Compound & Space group & Method & Result \\
\hline
NbLiK2O4 & P2_1/c & r²SCAN & principal EFG component V_zz at the Li site 0.118 ×10²¹ V/m²; EFG asymmetry parameter η at the Li site 0.61; Li quadrupolar coupling constant C_Q (absolute value) 0.114 MHz; highest-frequency Li NQR line 0.060 MHz; principal EFG component V_zz at the Nb site -5.31 ×10²¹ V/m²; EFG asymmetry parameter η at the Nb site 0.51 \\
Bi2SbAs & R-3m & r2SCAN+rVV10 & principal EFG component V_zz at the Bi site -0.06 ×10²¹ V/m²; EFG asymmetry parameter η at the Bi site 0.00; Bi quadrupolar coupling constant C_Q (absolute value) 0.592 MHz; highest-frequency Bi NQR line 0.099 MHz; principal EFG component V_zz at the Sb site 2.08 ×10²¹ V/m²; EFG asymmetry parameter η at the Sb site 0.00 \\
AgGd3O6 & P-1 & r²SCAN & principal EFG component V_zz at the Ag site 2.45 ×10²¹ V/m²; EFG asymmetry parameter η at the Ag site 0.66 \\
BaK4F6 & R-3c & r²SCAN & principal EFG component V_zz at the Ba site -4.67 ×10²¹ V/m²; EFG asymmetry parameter η at the Ba site 0.00; Ba quadrupolar coupling constant C_Q (absolute value) 26.7 MHz; highest-frequency Ba NQR line 13.3 MHz; principal EFG component V_zz at the F site -1.69 ×10²¹ V/m²; EFG asymmetry parameter η at the F site 0.32 \\
Sn2Ag2Ba & C2/m & r²SCAN & principal EFG component V_zz at the Ba site 2.05 ×10²¹ V/m²; EFG asymmetry parameter η at the Ba site 0.02; Ba quadrupolar coupling constant C_Q (absolute value) 11.7 MHz; highest-frequency Ba NQR line 5.84 MHz; principal EFG component V_zz at the Ag site -0.94 ×10²¹ V/m²; EFG asymmetry parameter η at the Ag site 0.19 \\
ScBiK2Se4 & P2/m & r2SCAN+rVV10 & principal EFG component V_zz at the Bi site 4.10 ×10²¹ V/m²; EFG asymmetry parameter η at the Bi site 0.65; Bi quadrupolar coupling constant C_Q (absolute value) 41.8 MHz; highest-frequency Bi NQR line 6.73 MHz; principal EFG component V_zz at the Sc site 0.69 ×10²¹ V/m²; EFG asymmetry parameter η at the Sc site 0.49 \\
NaCe4N5 & C2/m & r²SCAN & principal EFG component V_zz at the Na site -1.09 ×10²¹ V/m²; EFG asymmetry parameter η at the Na site 0.76; Na quadrupolar coupling constant C_Q (absolute value) 2.73 MHz; highest-frequency Na NQR line 1.49 MHz \\
ZrP2S6 & R3 & r2SCAN+rVV10 & principal EFG component V_zz at the Zr site -4.72 ×10²¹ V/m²; EFG asymmetry parameter η at the Zr site 0.00; Zr quadrupolar coupling constant C_Q (absolute value) 20.1 MHz; highest-frequency Zr NQR line 6.03 MHz \\
RhNiCdF6 & P-31c & r2SCAN+U & principal EFG component V_zz at the Cd site 5.51 ×10²¹ V/m²; EFG asymmetry parameter η at the Cd site 0.16; principal EFG component V_zz at the Ni site -1.52 ×10²¹ V/m²; EFG asymmetry parameter η at the Ni site 0.05; Ni quadrupolar coupling constant C_Q (absolute value) 5.96 MHz; highest-frequency Ni NQR line 2.98 MHz \\
ZnPt6Pd5 & Immm & r²SCAN & principal EFG component V_zz at the Zn site 0.30 ×10²¹ V/m²; EFG asymmetry parameter η at the Zn site 0.59; Zn quadrupolar coupling constant C_Q (absolute value) 0.881 MHz; highest-frequency Zn NQR line 0.249 MHz \\
Ca3Pd7Zn2 & R-3m & r²SCAN & principal EFG component V_zz at the Zn site -7.34 ×10²¹ V/m²; EFG asymmetry parameter η at the Zn site 0.00; Zn quadrupolar coupling constant C_Q (absolute value) 21.7 MHz; highest-frequency Zn NQR line 6.50 MHz \\
PbCdIn2Cl6 & P4mm & r2SCAN+rVV10 & principal EFG component V_zz at the Pb site -6.57 ×10²¹ V/m²; EFG asymmetry parameter η at the Pb site 0.00; principal EFG component V_zz at the Cd site -1.24 ×10²¹ V/m²; EFG asymmetry parameter η at the Cd site 0.00; principal EFG component V_zz at the In site 0.57 ×10²¹ V/m²; EFG asymmetry parameter η at the In site 0.09 \\
K2CaCdBi2 & Ibam & r2SCAN+rVV10 & principal EFG component V_zz at the K site -0.89 ×10²¹ V/m²; EFG asymmetry parameter η at the K site 0.50; K quadrupolar coupling constant C_Q (absolute value) 1.30 MHz; highest-frequency K NQR line 0.677 MHz; principal EFG component V_zz at the Ca site 1.14 ×10²¹ V/m²; EFG asymmetry parameter η at the Ca site 0.70 \\
BiAgSe2 & I4_1/amd & r2SCAN+rVV10 & principal EFG component V_zz at the Ag site 2.57 ×10²¹ V/m²; EFG asymmetry parameter η at the Ag site 0.00; principal EFG component V_zz at the Bi site -6.13 ×10²¹ V/m²; EFG asymmetry parameter η at the Bi site 0.00; Bi quadrupolar coupling constant C_Q (absolute value) 62.6 MHz; highest-frequency Bi NQR line 10.4 MHz \\
USc2Tl3Te6 & C2/m & r2SCAN+rVV10 & principal EFG component V_zz at the Sc site -0.42 ×10²¹ V/m²; EFG asymmetry parameter η at the Sc site 0.76; Sc quadrupolar coupling constant C_Q (absolute value) 2.25 MHz; highest-frequency Sc NQR line 0.452 MHz \\
Ag2Zr3OF12 & R-3m & r²SCAN & principal EFG component V_zz at the Zr site -6.88 ×10²¹ V/m²; EFG asymmetry parameter η at the Zr site 0.57; Zr quadrupolar coupling constant C_Q (absolute value) 29.3 MHz; highest-frequency Zr NQR line 8.32 MHz; principal EFG component V_zz at the O site 0.169 ×10²¹ V/m²; EFG asymmetry parameter η at the O site 0.00 \\
OsAlCa2O6 & P2_1/c & r²SCAN & principal EFG component V_zz at the Ca site -2.12 ×10²¹ V/m²; EFG asymmetry parameter η at the Ca site 0.74; Ca quadrupolar coupling constant C_Q (absolute value) 2.09 MHz; highest-frequency Ca NQR line 0.422 MHz; principal EFG component V_zz at the Al site -0.24 ×10²¹ V/m² \\
Ca2LaCu2Zn2Si4 & Immm & r²SCAN & principal EFG component V_zz at the Zn site -2.38 ×10²¹ V/m²; EFG asymmetry parameter η at the Zn site 0.38; Zn quadrupolar coupling constant C_Q (absolute value) 7.02 MHz; highest-frequency Zn NQR line 2.05 MHz \\
Mn8MgSi10O30 & P1 & r2SCAN+U & principal EFG component V_zz at the Mg site -2.46 ×10²¹ V/m²; EFG asymmetry parameter η at the Mg site 0.27; Mg quadrupolar coupling constant C_Q (absolute value) 11.8 MHz; highest-frequency Mg NQR line 3.50 MHz \\
WNb2Ba4O12 & R3m & r²SCAN & principal EFG component V_zz at the W site 14.0 ×10²¹ V/m²; EFG asymmetry parameter η at the W site 0.00 \\
LaFeSi & Pnma & r²SCAN & principal EFG component V_zz at the La site 12.5 ×10²¹ V/m²; EFG asymmetry parameter η at the La site 0.84; La quadrupolar coupling constant C_Q (absolute value) 62.2 MHz; highest-frequency La NQR line 12.3 MHz; principal EFG component V_zz at the Fe site 3.29 ×10²¹ V/m²; EFG asymmetry parameter η at the Fe site 0.46 \\
BaK2S12O12 & P2/c & r²SCAN & principal EFG component V_zz at the Ba site 3.86 ×10²¹ V/m²; EFG asymmetry parameter η at the Ba site 0.82; Ba quadrupolar coupling constant C_Q (absolute value) 22.0 MHz; highest-frequency Ba NQR line 12.2 MHz \\
AlGa2Pt4La & R-3m & r²SCAN & principal EFG component V_zz at the La site -4.30 ×10²¹ V/m²; EFG asymmetry parameter η at the La site 0.00; La quadrupolar coupling constant C_Q (absolute value) 21.4 MHz; highest-frequency La NQR line 4.59 MHz; principal EFG component V_zz at the Ga site 7.62 ×10²¹ V/m²; EFG asymmetry parameter η at the Ga site 0.00 \\
Tc2MgO8 & P-3m1 & r2SCAN+rVV10 & principal EFG component V_zz at the Mg site 0.107 ×10²¹ V/m²; EFG asymmetry parameter η at the Mg site 0.00; Mg quadrupolar coupling constant C_Q (absolute value) 0.515 MHz; highest-frequency Mg NQR line 0.154 MHz; principal EFG component V_zz at the Tc site 1.04 ×10²¹ V/m²; EFG asymmetry parameter η at the Tc site 0.00 \\
groatite (NaCaMn2H2P3O12) & - & r2SCAN+U & principal EFG component V_zz at the H site 1.96 ×10²¹ V/m²; EFG asymmetry parameter η at the H site 0.22; H quadrupolar coupling constant C_Q (absolute value) 0.136 MHz; highest-frequency H NQR line 0.109 MHz \\
Sn2GaInS5 & Cmc2_1 & r2SCAN+rVV10 & principal EFG component V_zz at the In site 3.22 ×10²¹ V/m²; EFG asymmetry parameter η at the In site 0.18; In quadrupolar coupling constant C_Q (absolute value) 60.2 MHz; highest-frequency In NQR line 10.0 MHz; principal EFG component V_zz at the Ga site -3.70 ×10²¹ V/m²; EFG asymmetry parameter η at the Ga site 0.38 \\
YTa3N6 & P21/m & r²SCAN & principal EFG component V_zz at the Y site 2.27 ×10²¹ V/m²; EFG asymmetry parameter η at the Y site 0.79 \\
Sn4Ru4Sr3 & I-43m & r²SCAN & principal EFG component V_zz at the Sr site -11.9 ×10²¹ V/m²; EFG asymmetry parameter η at the Sr site 0.00; Sr quadrupolar coupling constant C_Q (absolute value) 87.9 MHz; highest-frequency Sr NQR line 14.7 MHz; principal EFG component V_zz at the Ru site -2.46 ×10²¹ V/m²; EFG asymmetry parameter η at the Ru site 0.00 \\
VMnMg14O16 & P4/mmm & r2SCAN+U & principal EFG component V_zz at the Mn site -1.74 ×10²¹ V/m²; EFG asymmetry parameter η at the Mn site 0.00; Mn quadrupolar coupling constant C_Q (absolute value) 13.9 MHz; highest-frequency Mn NQR line 4.16 MHz; principal EFG component V_zz at the V site -0.64 ×10²¹ V/m²; EFG asymmetry parameter η at the V site 0.00 \\
Sr2InRuO6 & P21/c & r²SCAN & principal EFG component V_zz at the Sr site -4.33 ×10²¹ V/m²; EFG asymmetry parameter η at the Sr site 0.64; Sr quadrupolar coupling constant C_Q (absolute value) 31.9 MHz; highest-frequency Sr NQR line 5.14 MHz; principal EFG component V_zz at the In site 0.72 ×10²¹ V/m²; EFG asymmetry parameter η at the In site 0.51 \\
Ga2SbSe4 & P4/nnc & r2SCAN+rVV10 & principal EFG component V_zz at the Sb site -32.8 ×10²¹ V/m²; EFG asymmetry parameter η at the Sb site 0.00; Sb quadrupolar coupling constant C_Q (absolute value) 430 MHz; highest-frequency Sb NQR line 129 MHz; principal EFG component V_zz at the Se site -11.5 ×10²¹ V/m²; EFG asymmetry parameter η at the Se site 0.38 \\
InNbTeO5(TeO3) & Pca21 & r²SCAN & principal EFG component V_zz at the In site -5.57 ×10²¹ V/m²; EFG asymmetry parameter η at the In site 0.13; In quadrupolar coupling constant C_Q (absolute value) 104 MHz; highest-frequency In NQR line 17.3 MHz; principal EFG component V_zz at the Nb site 7.88 ×10²¹ V/m²; EFG asymmetry parameter η at the Nb site 0.50 \\